Simulation summary

rev-vdW-DF2 gives MoSeTe in No. 156 a volume of the conventional unit cell (12 atoms) of 274.0 Å³.

DFT (r2SCAN) predicts that Cs2TlFeO4 in No. 20 has a volume of the conventional unit cell of 664.6 Å³ and a number of atoms in the cell of 32.

WC gives Y3MgTl2 in P-3m1 a conventional cell volume of 156.8 Å³, a number of formula units Z of 1 and a volume per atom of 26.14 Å³.

DFT (r2SCAN) gives SnGe5SeTe5 in No. 8 a unit-cell volume of 675.8 Å³, a number of atoms in the cell of 24 and a volume per atom of 28.16 Å³.

GFN1-xTB (tight binding) predicts that NiCu6 in No. 12 has a unit-cell volume of 191.3 Å³ and a number of atoms in the cell of 14.

r2SCAN+rVV10 predicts that ScMnSi in No. 189 has a conventional cell volume of 147.0 Å³ and a number of formula units Z of 3.

PET-OMAD-S (machine-learned potential) predicts that AgGaS2 in P3m1 has a volume of the conventional unit cell of 73.54 Å³, a number of formula units Z of 1 and a volume per atom of 18.39 Å³.

DFT-PBEsol predicts that In4AlP4Sb in Cm (remark: doubtful: it relaxed to a cell whose proportions differ from the given one's by over 8%) has a unit cell volume of 520.1 Å³ and a number of atoms in the cell of 20.

DFT (r2SCAN) predicts that HfNbSiGe in No. 11 has a conventional cell volume of 133.7 Å³ and a number of formula units Z of 2.

AM05 predicts that Hf5BN4 in No. 87 has a volume of the conventional unit cell of 234.2 Å³ and a number of formula units Z of 2.

DFT (r2SCAN) gives Ca3Pd3Tl2Pb in Amm2 a cell volume V of 417.1 Å³ and a number of atoms in the cell of 18.

DFT (r2SCAN) gives Mg2NbIr5B2 in No. 127 a cell volume of 272.0 Å³ and a number of atoms in the cell of 20.

DFT (LDA) gives Ru2AsS in No. 25 a cell volume V (4 atoms) of 58.48 Å³.

DFT-PBEsol predicts that ZrNbMo2Cr4C4 in No. 107 has a unit-cell volume (24 atoms) of 270.7 Å³.

EAM (force field) predicts that CuAl5 in No. 164 has a unit cell volume of 95.33 Å³ and a number of atoms in the cell of 6.

HSE06+D3 predicts that LiPO2 in No. 11 has a volume of the conventional unit cell of 93.03 Å³ and a number of formula units Z of 2.

PBE+U predicts that Fe2GeO in No. 65 (remark: doubtful: it relaxed to a cell whose proportions differ from the given one's by over 8%) has a volume of the conventional unit cell of 123.8 Å³, a number of formula units Z of 2 and a volume per atom of 15.48 Å³.

r2SCAN+SOC gives Ag3Au5Sn in Imm2 a cell volume V of 322.7 Å³, a number of formula units Z of 2 and a volume per atom of 17.93 Å³.

r2SCAN+U gives Ba2Sr4PbFe4O10Cl6 in No. 123 a volume of the conventional unit cell of 498.4 Å³, a number of atoms in the cell of 27 and a volume per atom of 18.46 Å³.

hybrid DFT (HSE06) predicts that Mo2Ge in P-31m (remark: doubtful: it relaxed to a cell whose proportions differ from the given one's by over 8%) has a volume of the conventional unit cell of 164.9 Å³ and a number of formula units Z of 3.

r2SCAN+rVV10 gives Ba2IrNi in No. 160 a unit cell volume (hexagonal axes, 12 atoms) of 396.4 Å³.

MACE-MPA-0 (machine-learned potential) gives HgZn2Sn in F-43m a volume of the unit cell (16 atoms) of 350.5 Å³ and a volume per atom of 21.91 Å³.

DFT (LDA) predicts that Ru2PtGa3 in No. 123 has a unit cell volume (Z = 1) of 81.20 Å³ and a volume per atom of 13.53 Å³.

PBE+D3(BJ) predicts that Zr2S3Se in P3m1 has a unit cell volume of 133.5 Å³, a number of atoms in the cell of 6 and a volume per atom of 22.26 Å³.

r2SCAN+U predicts that Ce8Pt2ZrO20 in No. 1 has a cell volume V of 410.4 Å³, a number of atoms in the cell of 31 and a volume per atom of 13.24 Å³.

DFT (r2SCAN) gives Cr3Ga in No. 123 a volume of the conventional unit cell of 54.32 Å³ and a number of atoms in the cell of 4.

DFT-PBE predicts that Ga4NAs3 in No. 121 has a volume of the unit cell (Z = 2) of 321.2 Å³.

optPBE-vdW predicts that Pb7S2Se2Te3 in No. 12 has a cell volume of 891.4 Å³ and a number of formula units Z of 2.

MS2 predicts that Li2TaNbO6 in No. 83 has a unit-cell volume of 112.8 Å³ and a number of formula units Z of 1.

DFT (r2SCAN) predicts that LuNi2Pb in No. 225 has a volume of the unit cell (Z = 4) of 266.4 Å³.

EAM (force field) predicts that FePt2Ni in No. 123 has a cell volume of 50.82 Å³, a number of formula units Z of 1 and a volume per atom of 12.71 Å³.

MACE-MPA-0 (machine-learned potential) predicts that ScNbN2 in No. 194 has a unit cell volume (Z = 2) of 88.29 Å³ and a volume per atom of 11.04 Å³.